Computed values

compound & symmetry & method & result \\
\hline
ScAgSe2 & P212121 & hybrid DFT (HSE06) & computed minimum vertical band gap 1.733 eV; total energy with respect to the P3m1 structure 8.51 meV atom⁻¹ \\
Lu$_3$YO$_6$ (lutetium yttrium oxide) & P3m1 & DD-r2SCANH & computed minimum vertical band gap 6.737 eV \\